{"formula": "Zn₂GeAs₅", "sg": "I4̄2m, tetragonal", "xc": "r2SCAN", "unit cell volume [Å³]": 371.2, "number of formula units Z": 2, "volume per atom [Å³]": 23.20}
{"formula": "ZrTa₂C₃", "sg": "Immm, orthorhombic", "xc": "SevenNet-l3i5 (machine-learned potential)", "unit cell volume [Å³]": 141.6, "number of atoms in the cell": 12, "volume per atom [Å³]": 11.80}
{"formula": "Mn₂AgSnSe₄", "sg": "I4̄2m, tetragonal", "xc": "MACE-MPA-0 (machine-learned potential)", "unit cell volume (Z = 2) [Å³]": 446.5}
{"formula": "EuGe2-type CaSi₂", "xc": "LDA", "unit cell volume (Z = 1) [Å³]": 60.90}
{"formula": "CsLiPt", "sg": "P6₃/mmc, hexagonal", "xc": "PBE", "unit cell volume (Z = 2) [Å³]": 177.6}
{"formula": "Cd₂Sn₅S₇", "sg": "R3m, rhombohedral", "xc": "PBEsol", "unit cell volume (hexagonal axes, 42 atoms) [Å³]": 1233}
{"formula": "Na₃LiBe₂F₈", "sg": "C2/c, monoclinic", "xc": "PBEsol", "unit cell volume [Å³]": 603.7, "number of formula units Z": 4}
{"formula": "MgNi₂Sn₄", "sg": "R3̄m, rhombohedral", "xc": "r2SCAN", "unit cell volume (hexagonal axes, 21 atoms) [Å³]": 430.5}
{"formula": "Ru", "sg": "I4/mmm", "xc": "CHGNet 0.3.0 (machine-learned potential)", "unit cell volume (2 atoms) [Å³]": 28.35}
{"formula": "Cd₅S₄Se", "sg": "R3m, rhombohedral", "xc": "HSE06", "unit cell volume (hexagonal axes) [Å³]": 784.8, "number of formula units Z": 3}
{"formula": "BaSr₃O₄", "sg": "Cmmm, orthorhombic", "xc": "MACE-MPA-0 (machine-learned potential)", "unit cell volume [Å³]": 298.0, "number of formula units Z": 2}
{"formula": "Nb2O5", "sg": "Cmmm", "xc": "PET-MAD-S 1.6 (machine-learned potential)", "unit cell volume (14 atoms) [Å³]": 193.2}
{"formula": "tetragonal Na₃PO₄", "xc": "r2SCAN", "unit cell volume [Å³]": 781.4, "number of formula units Z": 8}
{"formula": "Mg₅Se₄Te", "sg": "I4/m, tetragonal", "xc": "PBEsol", "unit cell volume [Å³]": 426.7, "number of formula units Z": 2}
{"formula": "La₄SnPb₃O₄", "sg": "I4mm, tetragonal", "xc": "HSE12s+SOC", "unit cell volume [Å³]": 573.0, "number of formula units Z": 2, "volume per atom [Å³]": 23.88}
{"formula": "SrRuO2S", "sg": "P4/mmm", "xc": "MACE-MPA-0 (machine-learned potential)", "unit cell volume [Å³]": 80.75, "number of formula units Z": 1}